DFT results

Formula & Symmetry & Functional & Remark & Result \\
\hline
HgSnS$_3$ & #20 & r2SCAN meta-GGA & - & density 5.05 g/cm³; energy above competing phases 59 meV/atom; cohesive energy 2.85 eV/atom \\
Ag$_2$HgSiSe$_3$S & #1 & r2SCAN meta-GGA & - & density 6.02 g/cm³; energy above competing phases 23 meV/atom; cohesive energy 3.02 eV/atom \\
La2WO5 & I4/m & r2SCAN meta-GGA & - & density 7.35 g/cm³; energy above competing phases 42 meV/atom; cohesive energy 6.94 eV/atom \\
CuInMo3I8 & P-1 & r2SCAN+rVV10 & - & density 5.75 g/cm³; energy above competing phases 83 meV/atom; cohesive energy 3.16 eV/atom \\
LaOI & #44 & r2SCAN+rVV10 & - & density 5.64 g/cm³; cohesive energy 5.86 eV/atom \\
non-crystalline Si–Te (20 at.% Si and 80 at.% Te) & - & a learned potential & - & density 4.861 g/cm³; number density 27.181 atoms/nm³; mean coordination 2.525 \\
Mg2AuGa & Fm-3m & r2SCAN meta-GGA & - & density 7.32 g/cm³; cohesive energy 2.78 eV/atom; states at Fermi level 0.31 per eV per atom \\
alpha-Sr2CrO4 & I4/mmm & r2SCAN+U & - & density 5.29 g/cm³ \\
ScWV$_4$ & #216 & r2SCAN meta-GGA & - & density 7.966 g/cm³; mean distance to the nearest neighbour 2.657 Å; lattice constant a 7.118 Å; mean distance from the W site to its 16 nearest neighbours 2.984 Å \\
Cs2Li2SeTe & P4mm & GGA-PBEsol & - & density 4.340 g/cm³; mean distance to the nearest neighbour 3.041 Å; lattice constant a 4.808 Å; lattice constant c 8.046 Å; mean distance from the Cs site to its first shell of neighbours 3.800 Å \\
V5O12 & C2 & r2SCAN+U & - & density 2.87 g/cm³; energy above competing phases 29 meV/atom \\
Ca$_2$PtGeP$_4$ & #1 & r2SCAN meta-GGA & - & density 4.68 g/cm³; energy above competing phases 61 meV/atom \\
non-crystalline Sn$_{0.39}$Ga$_{0.37}$In$_{0.24}$O$_x$ & - & r2SCAN+rVV10 & a learned potential made the glass & density 6.33 g/cm³ \\
non-crystalline In$_{0.76}$Zn$_{0.24}$O$_x$ & - & r2SCAN+rVV10 & a learned potential made the glass & density 6.646 g/cm³; Young's modulus 109.149 GPa; mean coordination of the cations 5.254; mean bond length 2.128 Å; formation energy -1.731 eV/atom \\
non-crystalline Ge$_{0.2}$As$_{0.2}$Te$_{0.27}$Se$_{0.33}$ & - & r2SCAN+rVV10 & a learned potential made the glass & density 4.741 g/cm³; Young's modulus 18.418 GPa; mean coordination 2.617; mean bond length 2.504 Å; formation energy -0.042 eV/atom \\
Ba$_2$RhIrO$_6$ & #12 & r2SCAN meta-GGA & - & density 7.98 g/cm³ \\
Ca$_3$Zn$_4$Ge$_4$ & #71 & r2SCAN meta-GGA & - & density 5.21 g/cm³; energy above competing phases 21 meV/atom; cohesive energy 3.01 eV/atom; states at Fermi level 0.15 per eV per atom \\
CdNi$_3$XeO$_8$ & #166 & r2SCAN+U & - & density 4.90 g/cm³; energy above competing phases 377 meV/atom \\
non-crystalline Hf$_{0.63}$Si$_{0.31}$Al$_{0.06}$O$_{1.97}$ & - & r2SCAN+rVV10 & a learned potential made the glass & density 6.741 g/cm³; Young's modulus 109.200 GPa; mean coordination of the cations 5.390; mean bond length 1.980 Å; formation energy -3.430 eV/atom \\
SmGa$_2$ & #191 & r2SCAN+rVV10 & - & density 7.49 g/cm³; energy above competing phases -69 meV/atom; states at Fermi level 0.38 per eV per atom \\
ScAlRh$_2$ & #71 & GGA-PBEsol & - & density 7.921 g/cm³; mean distance to the nearest neighbour 2.664 Å; mean distance from Al to its 8 nearest neighbours 2.664 Å \\
Ru$_3$Cu$_2$Ag & #156 & r2SCAN meta-GGA & - & density 10.87 g/cm³; mean distance to the nearest neighbour 2.621 Å; lattice constant a 2.683 Å; lattice constant c 13.19 Å; mean distance from the Cu site to its 12 nearest neighbours 2.677 Å \\
La2Fe2O7 & Fd-3m & r2SCAN+U & - & density 5.94 g/cm³ \\
YRhBi$_2$ & #129 & r2SCAN+rVV10 & - & density 10.4 g/cm³ \\